DFT results

- BeOsGe in I4mm: DFT (PBEsol) lowest optical phonon at the zone centre (negative if imaginary) 179.5 cm⁻¹, mean electronic relative permittivity 18.05, long-wavelength refractive index (mean over directions) 4.248
- 1T-SnS₂: r²SCAN+D3 formation energy -0.52 eV per atom [experimental value: formation enthalpy = -153.6 kJ/mol, or -0.5307 eV/atom (298 K)]
- P2/c InNbO4(110) on R-3c NaNO3(10-14): r²SCAN+rVV10 work of separation 0.806 J/m², shortest distance across 2.23 Å, interface dipole 1.38 eV
- Mg8Pt4B in Fd-3m: r2SCAN meta-GGA field gradient Vzz (B) 0.00 ×10²¹ V/m²
- ordered Mg₀.₄Cd₀.₆S in I-4m2: r²SCAN+D4 theoretical smallest direct gap 2.375 eV
- Nb₂SSeTe₂ in P3m1, biaxial ε∥ = +1%, (0001) plane: HISS+SOC density of states within about 0.4 eV of the Fermi level 0.465 states/eV per atom
- La2PtCuAu in P21/m: r2SCAN meta-GGA states at the Fermi level per eV per atom of its element (La 5d) 0.96, states at the Fermi level per eV per atom of its element (La 4f) 0.095, states at the Fermi level per eV per atom of its element (Pt 5d) 0.12, states at the Fermi level per eV per atom of its element (Cu 3d) 0.088, states at the Fermi level per eV per atom of its element (Au 5d) 0.059
- Sc₂Se₃ in Immm: HSE06 hybrid DFT theoretical band gap 1.45 eV [experimental value: Sc2Se3 (Fddd): band gap = 2.13 eV]
- Ba₂Cu₂NpSe₅ in C2/m: r²SCAN+rVV10 net magnetic moment 0.00 μB per atom
- HfZrO in P3m1: DFT-LDA density of states within about 0.2 eV of the Fermi level 0.295 states/eV per atom, mean Fermi velocity 5.026 10⁵ m/s
- Zn₀.₇₅Ni₀.₂₅WO₄ in P2/c, randomly substituted solid solution: r²SCAN+U mixing energy 0.5 meV/atom, interaction parameter 0.016 eV per shared site, net spin moment 0.00 μB/atom, density 7.91 g/cm³, volume above Vegard's law 0.0 %
- chalcopyrite Ga₀.₅Al₀.₅As in I-42d, vanadium substitutional on Ga: r²SCAN with HSE06 band edges emission width at 300 K (hole capture at charge -1) 0.19 eV